Formula, Space group, Method, Result
scheelite-type LiYbF₄, -, r2SCAN, unit cell volume 276.2 Å³; number of atoms in the cell 24
Sc₂Ru₅Si₃, "P4/mbm, no. 127", r2SCAN, cell volume V (20 atoms) 289.4 Å³
TiPtS₂Se₂, "Pm, no. 6", optB86b-vdW, volume of the unit cell 121.5 Å³; number of formula units Z 1
Cd₈Si₈Sb₁₅Se, "C2, no. 5", HSEsol, cell volume V 1868 Å³; number of atoms in the cell 64